monoclinic RbEu₂I₅ [No. 14] by HSE06 -> theoretical smallest direct gap 3.53 eV, bandgap calculated with spin–orbit coupling (SOC) 3.21 eV
monoclinic CsRb(O₂)₂ [No. 12] by HSE06 -> theoretical smallest direct gap 2.25 eV